Computed values

r²SCAN run on tetragonal FePbGe (P4/mbm, tetragonal) (remark: another spin order may be lower) finished: total spin moment per formula unit = 2.55 μB
r²SCAN+rVV10 run on HPO3 (P212121) finished: total spin moment = 0.00 μB/formula unit
r²SCAN run on monoclinic Hf₂ZrTi₂Os₅Ir₅Al₅ (C2, monoclinic) finished: total spin moment = 0.00 μB per formula unit
r²SCAN run on tetragonal YbBi₂O₄Br (P4/mmm, tetragonal) finished: total spin moment = 0.00 μB/formula unit